With r²SCAN+rVV10, we obtain for Y4BiSb2As (P2/m) an imaginary part of the dielectric constant due to interband transitions at 3 eV of 12 and an imaginary part of the dielectric constant due to interband transitions at 5 eV of 11.
Calculations on HfZr₂ (P6̄2m, no. 189) with r2SCAN yield an imaginary part of the dielectric constant due to interband transitions at 0.5 eV of 30, an imaginary part of the dielectric constant due to interband transitions at 0.75 eV of 51, an imaginary part of the dielectric constant due to interband transitions at 1 eV of 43, an imaginary part of the dielectric constant due to interband transitions at 1.25 eV of 33, an imaginary part of the dielectric constant due to interband transitions at 1.5 eV of 35 and an imaginary part of the dielectric constant due to interband transitions at 2 eV of 28.
Calculations on HfNbRu₂ (P4/mmm, no. 123) with r2SCAN yield an imaginary part of the dielectric constant due to interband transitions at 0.5 eV of 54, an imaginary part of the dielectric constant due to interband transitions at 0.75 eV of 35, an imaginary part of the dielectric constant due to interband transitions at 1 eV of 27, an imaginary part of the dielectric constant due to interband transitions at 1.25 eV of 23, an imaginary part of the dielectric constant due to interband transitions at 1.5 eV of 20 and an imaginary part of the dielectric constant due to interband transitions at 2 eV of 24.
With r2SCAN, we obtain for Hf₈C₃N₄ (C2/m, no. 12) an imaginary part of the dielectric constant due to interband transitions at 3 eV of 7.5 and an imaginary part of the dielectric constant due to interband transitions at 5 eV of 6.3.